Computed values

We ran HSE06+D3 on CdBeTe₂ (I4̄2d) and found that its enthalpy of formation is -0.44 eV per atom.